Computed values

Within optPBE-vdW, the (110) face of Cr-Mn-Co compound CrMn2Co (P4/mmm) (8.1 Å film) (remark: doubtful) is found to have a density of states within about 0.2 eV of the Fermi energy of 0.893 states/eV per atom, a degree of spin polarisation around EF of -1.83 % and a maximum local spin moment of 2.819 μB.
Within AM05, ordered ScGa0.5Al0.5 (Pmma) is found to have a density of states within about 0.2 eV of the Fermi energy of 0.453 states/eV per atom.
The (110) surface of Pd5Sn2 (Ibam) (11.5 Å film) was studied in r²SCAN+D3(BJ)-ATM, where its density of states within about 0.2 eV of the Fermi energy equals 0.430 states/eV per atom.
Within DFT-LDA, Ti3Au (I4/mmm) (on the lattice of Ti3Cu) is found to have a density of states within about 0.2 eV of the Fermi energy of 1.341 states/eV per atom.
ordered Ti1.5Hf1.5V (Immm) was studied in DFT (PBEsol), where its density of states within about 0.2 eV of the Fermi energy equals 1.814 states/eV per atom.
The (110) face of Ti-Fe-Zn compound Ti4FeZn (P4/mmm) (10.4 Å film) was studied in HISS, where its density of states within about 0.2 eV of the Fermi energy equals 0.522 states/eV per atom.
TiZrCN (P4/mmm) was studied in optB88-vdW, where its density of states within about 0.2 eV of the Fermi energy equals 0.312 states/eV per atom and its average Fermi velocity equals 6.414 10⁵ m/s.
Within DFT-LDA, WO2 (tungsten oxide) (Fm-3m) (at 15 GPa) is found to have a density of states within about 0.2 eV of the Fermi energy of 1.237 states/eV per atom and an average Fermi velocity of 2.331 10⁵ m/s.
the Nb-Ni compound Nb5Ni (P4/mmm) was studied in DFT (r2SCAN), where its density of states within about 0.2 eV of the Fermi energy equals 1.152 states/eV per atom.
Zr2ZnO (Cmcm) was studied in DFT (r2SCAN), where its density of states within about 0.2 eV of the Fermi energy equals 0.455 states/eV per atom.
GeSeTe (C2/m) was studied in r²SCAN+rVV10, where its density of states within about 0.2 eV of the Fermi energy equals 0.332 states/eV per atom.
the Mn-Fe-Ga compound Mn2FeGa (F-43m) (-2% biaxial strain in the (001) plane) was studied in revTPSS, where its density of states within about 0.2 eV of the Fermi energy equals 1.056 states/eV per atom, its average Fermi velocity equals 1.580 10⁵ m/s, its degree of spin polarisation around EF equals 12.76 % and its maximum local spin moment equals 2.903 μB.
The (010) face of FePdSb4 (iron palladium antimonide) (P2_1/c) (9.5 Å film) was studied in HISS (remark: doubtful: the cells may differ in a second way, such as a distortion that only some of them made, so their differences needn't come from the stated change), where its density of states within about 0.2 eV of the Fermi energy equals 0.303 states/eV per atom.
the Sc-Pt-Zn compound ScPt2Zn3 (P6/mmm) was studied in hybrid DFT (HSE06), where its density of states within about 0.2 eV of the Fermi energy equals 0.443 states/eV per atom, its Voigt–Reuss–Hill shear modulus equals 50.44 GPa, its Young's modulus (Voigt–Reuss–Hill average) equals 134.8 GPa, its C11 equals 190.1 GPa, its C12 equals 105.5 GPa and its C13 equals 97.20 GPa.
Within DFT-LDA, GaB2As2Sb (Imm2) is found to have a density of states within about 0.2 eV of the Fermi energy of 0.097 states/eV per atom.
Within r²SCAN+SOC, the (100) face of SrMg2InGe (strontium magnesium indium germanide) (I4mm) (6.8 Å film) is found to have a density of states within about 0.2 eV of the Fermi energy of 0.440 states/eV per atom.
Within BEEF-vdW, the La-Li compound LaLi5 (F-43m) (remark: doubtful: the average over energy may be far from the value at the Fermi level itself, and can even change the other way) is found to have a density of states within about 0.2 eV of the Fermi energy of 0.687 states/eV per atom.
A nanosheet of Sn2Te2Se (R-3m) (2 layers) was studied in hybrid DFT (HSE06) (remark: doubtful: the k-mesh, or the interpolation on it, may be too coarse), where its density of states within about 0.2 eV of the Fermi energy equals 0.362 states/eV per atom.
Within BEEF-vdW, Mn3Fe3Co2Ni2 (P4mm) (remark: doubtful) is found to have a density of states within about 0.2 eV of the Fermi energy of 1.264 states/eV per atom, a degree of spin polarisation around EF of 0.57 % and a maximum local spin moment of 2.625 μB.
The (0001) surface of Co2PtNi3 (R-3m) (6.2 Å film) was studied in DFT (PBEsol), where its density of states within about 0.2 eV of the Fermi energy equals 1.349 states/eV per atom and its maximum local spin moment equals 1.924 μB.
Within DFT (PBEsol), the Ti-Co-Cu compound Ti4Co3Cu (Pmmm) (+3% shear strain between [100] and [010]) is found to have a density of states within about 0.2 eV of the Fermi energy of 1.081 states/eV per atom, a degree of spin polarisation around EF of 6.61 %, a maximum local spin moment of 0.352 μB, a total energy per atom referenced to zero strain of 2.480 meV atom⁻¹ and a tangential stress of 2.022 GPa.
Within DFT (PBEsol), V6RhGa (Pm-3) is found to have a density of states within about 0.2 eV of the Fermi energy of 1.105 states/eV per atom.
Within hybrid DFT (HSE06), the (100) face of SnZn2Sb2 (tin zinc antimonide) (I4cm) (12.5 Å film) is found to have a density of states within about 0.2 eV of the Fermi energy of 0.267 states/eV per atom.
Ti3S2Te4 (P3m1) (at 2 GPa) was studied in HISS, where its density of states within about 0.2 eV of the Fermi energy equals 0.202 states/eV per atom.